SnGeSeTe in Cc, monoclinic by GGA-PBEsol → volume of the unit cell 432.5 Å³, number of formula units Z 4
Cd4P2I3 in Pbca, orthorhombic by r2SCAN-L → unit cell volume (Z = 8) 2136 Å³